DFT results

[PBEsol] Li5CuO2Te (No. 123): volume of the unit cell = 128.6 Å³, number of formula units Z = 1
[r2SCAN] ordered Na0.5Li0.5BNH5 (No. 2): volume of the unit cell (32 atoms) = 278.7 Å³
[PET-MAD-S 1.6 (machine-learned potential)] GaAlSeO6 (No. 113): volume of the unit cell (18 atoms) = 166.3 Å³
[r2SCAN] Pd3H2 (P-3m1): unit cell volume = 50.15 Å³, number of formula units Z = 1, volume per atom = 10.03 Å³
[r2SCAN+rVV10] rock-salt HoTe: unit cell volume (8 atoms) = 224.6 Å³
[r2SCAN] NaY2FeO6 (sodium yttrium iron oxide) (No. 148): cell volume (hexagonal axes) = 349.0 Å³, number of atoms in the cell = 30
[r2SCAN] Ba3Mo2O9 (barium molybdenum oxide) (No. 167): unit-cell volume (hexagonal axes, Z = 6) = 1238 Å³
[r2SCAN+rVV10] Cs2LiZrBr6 (cesium lithium zirconium bromide) (No. 166): conventional cell volume (hexagonal axes) = 1917 Å³, number of atoms in the cell = 60
[HSE06] B6TeO12 (R-3): cell volume V (hexagonal axes) = 597.4 Å³, number of atoms in the cell = 57
[HSE06] KCuSe (potassium copper selenide) (No. 194): unit cell volume (6 atoms) = 147.9 Å³, volume per atom = 24.65 Å³
[HSE06] CaAg2Si2 (calcium silver silicide) (No. 139): unit cell volume (Z = 2) = 192.3 Å³
[r2SCAN+D3(BJ)] HfZr3SSe7 (No. 156): unit cell volume = 301.1 Å³, number of formula units Z = 1
[HSE06] Ga5P3Te3 (No. 9): volume of the conventional unit cell (Z = 4) = 1094 Å³, volume per atom = 24.86 Å³
[r2SCAN+rVV10] Sc2Co4BCSi2 (Amm2): unit cell volume = 224.9 Å³, number of atoms in the cell = 20
[PET-OMat-S (machine-learned potential)] Ca3In6BiSb2 (C2/m): unit cell volume = 673.8 Å³, number of atoms in the cell = 24
[PBEsol] In2Ga3AlSb6 (indium gallium aluminum antimonide) (No. 8): unit cell volume = 734.0 Å³, number of formula units Z = 2
[HSE06] In4GaP4Sb (R3m): conventional cell volume (hexagonal axes) = 790.0 Å³, number of atoms in the cell = 30
[r2SCAN+rVV10] K2MgCl4 (potassium magnesium chloride) (No. 227): conventional cell volume = 1656 Å³, number of formula units Z = 8
[PET-OMat-S (machine-learned potential)] ZrTa6C7 (zirconium tantalum carbide) (No. 166): cell volume V (hexagonal axes) = 480.7 Å³, number of formula units Z = 3, volume per atom = 11.45 Å³
[r2SCAN] NaLiO (sodium lithium oxide) (No. 62): unit cell volume (12 atoms) = 116.9 Å³
[bond-order (force field)] Cd2SeTe (Pmc21): volume of the conventional unit cell = 245.1 Å³, number of formula units Z = 2, volume per atom = 30.64 Å³
[MACE-MPA-0 (machine-learned potential)] SnHfSi2O8 (No. 65): volume of the unit cell = 244.1 Å³, number of formula units Z = 2
[PET-OMAD-S+D3(BJ) (machine-learned potential)] Sn2SiS2Se4 (No. 156): cell volume (9 atoms) = 191.8 Å³, volume per atom = 21.31 Å³
[r2SCAN] chalcopyrite CuBSe2: cell volume (Z = 4) = 270.5 Å³, volume per atom = 16.91 Å³
[PET-OMat-S (machine-learned potential)] CoNiGeSi3 (No. 160): unit cell volume (hexagonal axes) = 244.4 Å³, number of atoms in the cell = 18
[rev-vdW-DF2] α-MoO3 (Pnma): volume of the unit cell = 204.3 Å³, number of formula units Z = 4
[HSE06] RuW7Si16O48 (C2): unit cell volume = 1627 Å³, number of atoms in the cell = 144
[r2SCAN] LiAgGeO2 (No. 14): cell volume = 1078 Å³, number of atoms in the cell = 80
[PBEsol] NaScAs2O7 (No. 5): volume of the unit cell = 287.8 Å³, number of atoms in the cell = 22
[PET-OMAD-S (machine-learned potential)] ordered In0.5Ga0.5As0.25Sb0.25P0.5 (No. 6): cell volume V (8 atoms) = 202.6 Å³
[PBEsol] BaSrHf3Se8 (barium strontium hafnium selenide) (No. 8): cell volume V (26 atoms) = 750.9 Å³
[HSE06] YH3 (yttrium hydride) (No. 59): cell volume (Z = 2) = 69.91 Å³, volume per atom = 8.738 Å³